Computed values

Q: What does PET-OMat-S (machine-learned potential) give for Rb₂PtF₆ (P3̄m1)?
A: The cell volume V (9 atoms) is 158.4 Å³.

Q: What does LDA give for Al₄La (I4/mmm)?
A: The volume of the unit cell is 202.8 Å³ and the number of formula units Z is 2.

Q: What does PBEsol give for PbSe (P63/mmc)?
A: The unit-cell volume is 115.0 Å³ and the number of atoms in the cell is 4.

Q: What does r2SCAN give for Mg₄CuIn₃ (P4/mmm)?
A: The unit-cell volume is 166.3 Å³, the number of atoms in the cell is 8 and the volume per atom is 20.79 Å³.

Task: estimate the PET-OMat-S (machine-learned potential) result for La₃GeN₂ (I4/mmm).
Answer: cell volume (12 atoms) 288.7 Å³ and volume per atom 24.06 Å³

Q: What does r2SCAN give for Rb₃KCu₄O₄ (Imm2)?
A: The cell volume V (24 atoms) is 552.1 Å³ and the volume per atom is 23.00 Å³.

Q: What does r2SCAN give for GaIn₄As₃Bi₂ (R3m)?
A: The conventional cell volume (hexagonal axes) is 931.8 Å³, the number of formula units Z is 3 and the volume per atom is 31.06 Å³.

Q: What does r2SCAN give for L12 MgAl₃?
A: The unit cell volume is 69.12 Å³, the number of atoms in the cell is 4 and the volume per atom is 17.28 Å³.

Task: estimate the PBEsol result for SiSO (I2₁2₁2₁).
Answer: volume of the conventional unit cell 219.9 Å³, number of formula units Z 4 and volume per atom 18.32 Å³

Task: estimate the PBEsol result for MgCu₃O₄ (P3m1).
Answer: unit-cell volume 180.8 Å³ and number of formula units Z 2

Task: estimate the MS-PBEl result for NiRhAl₂ (Imm2).
Answer: unit cell volume 105.8 Å³, number of atoms in the cell 8 and volume per atom 13.23 Å³

Task: estimate the SevenNet-0 (machine-learned potential) result for anti-CdI2-type Ti₂O.
Answer: cell volume V 37.00 Å³ and number of formula units Z 1

Q: What does rev-vdW-DF2 give for SnAs₂CSe₅ (P3m1)?
A: The volume of the unit cell is 193.8 Å³ and the number of atoms in the cell is 9.

Task: estimate the HSE06 result for BaSrBiCl (Cm).
Answer: cell volume (Z = 2) 311.5 Å³ and volume per atom 38.94 Å³

Q: What does r2SCANh give for rhombohedral CsGeBr₃ (R3m)?
A: The volume of the unit cell (hexagonal axes) is 558.9 Å³ and the number of formula units Z is 3.

Task: estimate the r2SCAN result for NaScSe2 (P21/m).
Answer: unit-cell volume (16 atoms) 367.0 Å³

Task: estimate the r2SCAN result for AgCrZrS4 (Imma).
Answer: unit cell volume (28 atoms) 575.7 Å³

Q: What does r2SCAN+rVV10 give for Cs8I4Cl3F (R-3m)?
A: The cell volume V (hexagonal axes, 48 atoms) is 2202 Å³.

Q: What does r2SCAN0 give for Sr₃Y₈CrF₃₂ (Cm)?
A: The unit cell volume is 1174 Å³ and the number of formula units Z is 2.

Q: What does PET-MAD-S 1.6 (machine-learned potential) give for MoSiC2 (R3m)?
A: The conventional cell volume (hexagonal axes) is 138.1 Å³ and the number of atoms in the cell is 12.

Q: What does HSE06 give for CoO (Cmc21) (remark: doubtful: it relaxed to a cell whose proportions differ from the given one's by over 8%)?
A: The volume of the unit cell (Z = 4) is 95.34 Å³.

Task: estimate the MACE-MPA-0 (machine-learned potential) result for Ce₂PdRh₅B₂ (I4/mmm).
Answer: volume of the conventional unit cell 304.6 Å³ and number of atoms in the cell 20

Task: estimate the PBE result for PtPdF₈ (C2).
Answer: cell volume V (20 atoms) 273.0 Å³

Task: estimate the PET-MAD-S 1.6 (machine-learned potential) result for IrAlF₆ (R3̄).
Answer: unit cell volume (hexagonal axes, Z = 3) 270.4 Å³ and volume per atom 11.27 Å³